Computed values

Crystal; Space group; Method; Remark; Energy above hull [meV/atom]; Density [g/cm³]
BaNdGaO₄; P2₁2₁2₁; r²SCAN; 4f levels left out; 0.0; 6.66